DFT results

Calculations on Cs3GdI6 (space group R-3c) with DFT-PBE yield a volume of 57.1 Å³/atom. Calculations on rhombohedral AlTiCN (space group R3m) with DFT-PBEsol yield a lowest optical phonon at the zone centre (negative if imaginary) of 148.8 cm⁻¹. With VASP (PBEsol with hybrid band edges), we obtain for WSe₂:Nb (N_Nb = 10^16 cm⁻³, T_growth = 1025 °C, anion share = 0.6) a log10 of the holes per cm³ of 15.92, an acceptor level of 0.139 eV, a log10 of the solubility per cm³ of 20.80 and a supersaturation of -1.87 eV. With r2SCAN+rVV10, we obtain for monoclinic Cs₅Cd₂Tl₁₁ (space group Cm) a formation energy of -0.16 eV/atom. With DFT-r2SCAN, we obtain for hexagonal Ba₅Sb₃As (space group P6₃/mcm) a largest atomic moment of 0.24 μB, a magnetisation of 0.04 T, a size of the spin polarisation at Fermi level of 17 % and a lead of parallel spins over the best other order of 7 meV per magnetic atom. With DFT-PBEsol, we obtain for cubic Sc₃InO (space group Pm3̄m) a net magnetic moment of 0.00 μB/atom. With DFT-r2SCAN, we obtain for triclinic SmBO₃ a density of 5.88 g/cm³ and an energy above competing phases of -74 meV/atom. With DFT-r2SCAN, we obtain for rhombohedral Li₆CuSi₂ (space group R3̄m) a net magnetic moment of 0.00 μB/atom. Calculations on hexagonal MnPd₃ (space group P6₃/mmc) with DFT-PBE yield a computed band gap of 0.00 eV. Calculations on tetragonal ScAg₂Zn₃ (space group P4/mmm) with r2SCAN+rVV10, from the Fermi surface yield a mean plasma frequency of 5.78 eV. Calculations on tetragonal Cs₂Ge₃O₇ (space group P4̄2₁m) with r2SCAN+rVV10 yield a formation energy of -1.93 eV/atom. With r2SCAN+rVV10, we obtain for monoclinic Y₃RuI₃ (space group P2₁/m) a density of 5.63 g/cm³, an energy above competing phases of -9 meV/atom and a cohesive energy of 4.58 eV/atom.